DFT results

## alpha-domeykite (Cu3As)
r²SCAN results
energy above hull: 7 meV/atom
cohesive energy: 3.63 eV/atom
states at Fermi level: 0.20 per eV per atom
unenhanced Sommerfeld coefficient: 1.84 mJ/(mol K²)
density: 8.04 g/cm³
expt.: density = 8 g/cm³ (cubic)

## hexagonal Sr-Au compound SrAu5 (No. 191)
r²SCAN results
isochoric heat capacity (50 K): 93.6 J/(mol K)
isochoric heat capacity (100 K): 130.2 J/(mol K)
isochoric heat capacity (200 K): 144.0 J/(mol K)
isochoric heat capacity (298 K): 147.0 J/(mol K)
isochoric heat capacity (600 K): 148.8 J/(mol K)
isochoric heat capacity (1000 K): 149.4 J/(mol K)

## orthorhombic La-Co-Ni compound La4CoNi (No. 26)
r2SCAN, quasi-harmonic to first order, at constant pressure, with the electrons' part, if any results
heat capacity at constant pressure at 300 K by r2SCAN: 151.2 J/(mol K)

## tetragonal Y2Pt4P3 (yttrium platinum phosphide) (No. 119)
r²SCAN results
energy above hull: 34 meV/atom
cohesive energy: 5.76 eV/atom
states at Fermi level: 0.25 per eV per atom
unenhanced Sommerfeld coefficient: 5.40 mJ/(mol K²)
density: 10.96 g/cm³
formation energy with spin-orbit coupling: -1.169 eV/atom

## orthorhombic CaNi5Sb3 (calcium nickel antimonide) (No. 63)
r²SCAN results
energy above hull: 29 meV/atom
cohesive energy: 4.00 eV/atom
states at Fermi level: 0.51 per eV per atom
unenhanced Sommerfeld coefficient: 10.80 mJ/(mol K²)
density: 7.45 g/cm³
formation energy with spin-orbit coupling: -0.330 eV/atom

## rock-salt TaC (No. 225)
PBEsol results
mean linear thermal expansion coefficient at 300 K: 5.157 10⁻⁶/K
mean Grüneisen parameter at 300 K: 1.916
heat capacity at constant pressure at 300 K: 37.22 J/(mol K)
entropy at 298.15 K: 40.70 J/(mol K)
expt.: linear thermal expansion coefficient = 6.7 10⁻⁶/K (ceramic, mean up to this temperature), heat capacity = 36.76 J/(mol K) (rock salt (B1), 298 K), standard entropy = 10.13 cal/(mol K) (NaCl type, 298 K)

## Mg6GaBi (Amm2)
r²SCAN results
energy above hull: 130 meV/atom
cohesive energy: 1.96 eV/atom
states at Fermi level: 0.30 per eV per atom
unenhanced Sommerfeld coefficient: 5.68 mJ/(mol K²)
density: 3.90 g/cm³
formation energy with spin-orbit coupling: -0.021 eV/atom

## rhombohedral Nb-V-Mn compound Nb2VMn3 (No. 166), double counting: fixed, bands: r2scan, kelvin: 600
r2SCAN+DMFT at 600 K with a fixed double counting results
magnetic ions' share of the states at the poorer edge of the gap by DMFT, taken as 0 if there is no gap or a wide band sets it: 0.00 %
electronic heat capacity coefficient by DMFT: 24.6 mJ/(mol K²)

## cubic Cr3S4 (chromium sulfide) (No. 227)
r²SCAN results
energy above hull: 24 meV/atom
cohesive energy: 4.18 eV/atom
states at Fermi level: 0.34 per eV per atom
unenhanced Sommerfeld coefficient: 5.53 mJ/(mol K²)
density: 3.71 g/cm³
expt.: Cr3S4 (C2/m): density = 4.16 g/cm³

## orthorhombic Ca-Rh-Sn compound Ca2Rh2Sn (No. 71)
r²SCAN results
energy above hull: 37 meV/atom
cohesive energy: 4.29 eV/atom
states at Fermi level: 0.64 per eV per atom
unenhanced Sommerfeld coefficient: 7.50 mJ/(mol K²)
density: 6.11 g/cm³
formation energy with spin-orbit coupling: -0.627 eV/atom

## tetragonal La2AsSe (No. 123)
PBEsol results
lowest optical phonon at the zone centre (negative if imaginary): 76.54 cm⁻¹
mean linear thermal expansion coefficient at 300 K: 9.989 10⁻⁶/K
thermal expansion coefficient across the c axis at 300 K: 10.04 10⁻⁶/K
thermal expansion coefficient along the c axis at 300 K: 9.881 10⁻⁶/K
mean Grüneisen parameter at 300 K: 1.561
heat capacity at constant pressure at 300 K: 98.96 J/(mol K)

## rhombohedral GaAlS3 (gallium aluminum sulfide) (No. 155)
PBEsol results
lowest optical phonon at the zone centre (negative if imaginary): 99.88 cm⁻¹
mean linear thermal expansion coefficient at 300 K: 9.504 10⁻⁶/K
mean Grüneisen parameter at 300 K: 1.347
heat capacity at constant pressure at 300 K: 111.50 J/(mol K)
entropy at 298.15 K: 125.40 J/(mol K)